Within HISS, Cd₂KCsP₂ [C2/m] is found to have a conventional cell volume of 361.9 Å³ and a number of formula units Z of 2. Within PET-OMat-S (machine-learned potential), Au [Fm-3m] is found to have a conventional cell volume of 71.75 Å³, a number of atoms in the cell of 4 and a volume per atom of 17.94 Å³. Within r²SCAN, ordered In₀.₂Al₀.₈N [I4/m] is found to have a conventional cell volume (20 atoms) of 184.0 Å³. GaRb₄I₅ [I4] was studied in PBEsol, where its conventional cell volume (20 atoms) equals 914.4 Å³. Hf2CSb [P63/mmc] was studied in SevenNet-0 (machine-learned potential), where its conventional cell volume (8 atoms) equals 139.9 Å³. Within r²SCAN, α-lead dioxide is found to have a conventional cell volume (12 atoms) of 164.4 Å³. SnInTi₂C [R3m] was studied in r²SCAN, where its conventional cell volume (hexagonal axes) equals 256.1 Å³ and its number of formula units Z equals 3. Zn₂Cd₂SSe₃ [Pm] was studied in Stillinger-Weber (force field), where its conventional cell volume equals 195.4 Å³ and its number of formula units Z equals 1. L10 PtCo [P4/mmm] was studied in EAM (force field), where its conventional cell volume equals 25.77 Å³ and its number of formula units Z equals 1. alpha-PbO2-type tin dioxide was studied in PBEsol, where its conventional cell volume equals 143.9 Å³, its number of atoms in the cell equals 12 and its volume per atom equals 11.99 Å³. Within PBEsol, TiNbO4 [Imm2] (remark: doubtful) is found to have a conventional cell volume (12 atoms) of 216.2 Å³. Within r2SCAN+rVV10, TlDyP2Se6 [P21] is found to have a conventional cell volume (Z = 2) of 516.2 Å³ and a volume per atom of 25.81 Å³. Sn3Ge2 [Cm] was studied in GFN1-xTB (tight binding), where its conventional cell volume equals 402.9 Å³ and its number of formula units Z equals 4. Within r2SCAN+D3(BJ), C₈H₂₆Ga₂N₄ [P1̄] (remark: doubtful: the cell isn't fully relaxed) is found to have a conventional cell volume (40 atoms) of 330.2 Å³ and a volume per atom of 8.255 Å³. SnCs₂P₂Se₆ [P2₁/c] was studied in PBE, where its conventional cell volume (44 atoms) equals 1587 Å³. Within PBE+U, BiMnO2F2 [C2/c] is found to have a conventional cell volume (Z = 4) of 346.6 Å³. Within MACE-MPA-0 (machine-learned potential), TiSnO [P3m1] (remark: doubtful: it relaxed to a cell whose proportions differ from the given one's by over 8%) is found to have a conventional cell volume of 63.47 Å³, a number of atoms in the cell of 3 and a volume per atom of 21.16 Å³. IrMn₂ [C2/m] was studied in r²SCAN, where its conventional cell volume equals 141.7 Å³ and its number of formula units Z equals 4. CsRbAu2Te2Se4 [C2] was studied in r2SCAN+D3(BJ)-ATM, where its conventional cell volume equals 658.2 Å³ and its number of formula units Z equals 2. Within PET-OMAD-S (machine-learned potential), sodium yttrium sulfide (NaYS₂) [R3̄m] is found to have a conventional cell volume (hexagonal axes, 12 atoms) of 265.1 Å³ and a volume per atom of 22.09 Å³. Within r2SCAN+rVV10, K₉Cs₃O₄I₄ [P4/mmm] is found to have a conventional cell volume (20 atoms) of 637.2 Å³ and a volume per atom of 31.86 Å³. Within rigid-ion Morse (force field), BaAl2Ti2O8 [P-3] is found to have a conventional cell volume (Z = 1) of 208.0 Å³. Within N12, ZrTi2Fe2Cu [I4mm] is found to have a conventional cell volume (24 atoms) of 336.5 Å³ and a volume per atom of 14.02 Å³. Within PET-MAD-S 1.6 (machine-learned potential), Pb2TiO4 [I4/mmm] is found to have a conventional cell volume (Z = 2) of 196.6 Å³.